According to r2SCAN meta-GGA, Ca2TiSnSi2O10 in P-1, triclinic has a calculated band gap of 3.69 eV.
At the DD-PBE0 level, CdZn2STe2 in I-4m2, tetragonal (uniaxial strain ∥ [001]: +1.5%) shows a calculated band gap of 1.58 eV.
According to HSE06 hybrid DFT, CsNa4Br5 in C2/m, monoclinic has a calculated band gap of 5.21 eV.
At the HSE06 hybrid DFT level, CaMn(HAsO4)2·2H2O in P-1 shows a calculated band gap of 4.15 eV.
According to PBEsol+DMFT, barium chromate(V) in R-3m, rhombohedral has a calculated band gap of 0.00 eV.
According to HSE06 hybrid DFT, rubidium bromate in R3m, rhombohedral has a calculated band gap of 5.40 eV.
According to HSE06 hybrid DFT, copper aluminium disulphide in P6_3/mmc, hexagonal has a calculated band gap of 2.41 eV. Experiment gives CuAlS2 (chalcopyrite, I-42d) a band gap of 3.5 eV.
According to HSEsol, LiCu11Nb4Te16 in I-42m, tetragonal has a calculated band gap of 1.53 eV.
At the HSE06 hybrid DFT level, Sr3Rh2O6 in R-3c, rhombohedral shows a calculated band gap of 2.54 eV.
At the DFT (PBEsol) level, AgZrNO in P4/mmm, tetragonal shows a calculated band gap of 0.00 eV.
At the HSE06 hybrid DFT level, Cs2I4O11 in P2_1/c, monoclinic shows a calculated band gap of 4.33 eV.
According to DD-RSH-CAM, KSnClI2 in P2_1/m, monoclinic has a calculated band gap of 3.41 eV.
At the HSE06 hybrid DFT level, Cd8SeS3Te4 in Pm (at 2 GPa) shows a calculated band gap of 0.91 eV.
At the r2SCAN meta-GGA level, Ca2ScOsO6 in P21/c shows a calculated band gap of 0.89 eV.
According to optPBE-vdW, Ca4TiN4 in P-1, triclinic (uniaxial strain ∥ [001]: -3%) has a calculated band gap of 1.66 eV.
According to HSE06 hybrid DFT, KLuPo2 in R-3m, rhombohedral has a calculated band gap of 1.73 eV.
According to HSE06 hybrid DFT, CsPbBiCl6 in P312 has a calculated band gap of 4.47 eV.
At the r2SCAN meta-GGA level, Na4PaU3S8 in R-3m, rhombohedral shows a calculated band gap of 0.00 eV.
At the r2SCAN meta-GGA level, La12Co6Pd in Im-3, cubic shows a calculated band gap of 0.00 eV.
According to r2SCAN+rVV10, NaAg5Br6 in C2/m has a calculated band gap of 1.58 eV.
According to r2SCAN meta-GGA, PrRhSi in P4/nmm, tetragonal (remark: 4f levels left out) has a calculated band gap of 0.00 eV.
At the r2SCAN+U level, Cr4OF11 in P1 shows a calculated band gap of 1.07 eV.
At the HSE06 hybrid DFT level, the (10-10) surface of NbPdSi in P-62m (3.7 Å film) shows a calculated band gap of 0.00 eV.
At the HSE06 hybrid DFT level, CsPmGeBr6 in P312, trigonal (remark: 4f levels left out) shows a calculated band gap of 4.26 eV.
At the LC-ωPBE level, SrPbW2O8 in I-4, tetragonal (in the unit cell of BaSrW2O8) shows a calculated band gap of 10.36 eV.
According to r2SCAN meta-GGA, LaVO2(IO3)4·H2O in P2_1, monoclinic has a calculated band gap of 3.11 eV.
At the SCAN+rVV10 level, LaMoN3 in Ama2, orthorhombic shows a calculated band gap of 1.16 eV.
According to r2SCAN meta-GGA, Ba2PdZn4Ge3 in P-4m2 has a calculated band gap of 0.00 eV.
According to HSE06 hybrid DFT, a (001) film of permanganate of potash (t ≈ 11 Å, outermost O atoms replaced with S) has a calculated band gap of 1.52 eV.
According to HSE06 hybrid DFT, C8H9N3 in P21/c has a calculated band gap of 3.81 eV.
At the HSE06 hybrid DFT level, CaAg2SiSe4 in I222, orthorhombic shows a calculated band gap of 0.80 eV.
At the HSE06+D3(BJ) level, 2H-tungsten(IV) selenide (strained +4.5% in shear between [11-20] and [0001]) shows a calculated band gap of 1.48 eV. When unstrained WSe2 (P63/mmc) is measured, the band gap is 1.22 eV (indirect).